| Crystal | Symmetry | Functional | Result |
|---|---|---|---|
| Sn7Fe3 | Im-3m, cubic | r2SCAN | theoretical bandgap energy 0.00 eV |
| Cd2BO3F | R-3c, rhombohedral | HSE06 | bulk modulus B 69 GPa |